| compound | symmetry | case | theory | electron work function [eV] |
|---|---|---|---|---|
| KIrF6 | R-3m | (11-20) surface, 11.4 Å film | DFT (LDA) | 7.1 |
| (11-20)-oriented Cu1 Ni2 Ru1 surface | R3m | film 7.7 angstroms in thickness | hybrid DFT (HSE06) | 4.0 |
| DyRhIn5 | P4/mmm | (100) surface, ending in 3 In over DyRhIn2 | DFT (r2SCAN) | 4.4 |
| Au4 In1 Sr1 Zn1 | - | (100)-oriented film, thickness ≈ 7 Å, Pt substituted for the outermost Au | DFT (r2SCAN) | 3.8 |
| (10-14)-oriented La2 Mg1 S2 Si2 surface | R-3m | - | DFT (PBEsol) | 3.5 |
| (1 1 0)-oriented O9 Ti1 V3 surface | C2/c | V-terminated, with O beneath | DFT (r2SCAN) | 5.4 |
| (10-10)-oriented Mg2 Pd2 Sc1 surface | P-3m1 | film 11.7 angstroms in thickness | TM | 3.9 |
| Sr2NiGe2 | C2/m | (010) surface, 4.3 Å film | DFT (PBEsol) | 2.5 |
| (0 0 1)-oriented Ag3 Ba4 Ga1 surface | Pmm2 | Ba-terminated, with Ag beneath | DFT (r2SCAN) | 2.2 |
| (0 1 0)-oriented CrB-type TiB surface | - | - | DFT (r2SCAN) | 3.4 |
| La6In2N | - | (111) film, about 12 Å thick (on the ordered crystal's own axes), with Tl for the outermost In | hybrid DFT (HSE06) | 3.0 |
| IrCu2Al7 | P4/mnc | (102) surface | DFT (r2SCAN) | 4.3 |
| (0 1 0)-oriented Co1 Fe3 Sc2 surface | Cmcm | - | DFT (r2SCAN) | 3.4 |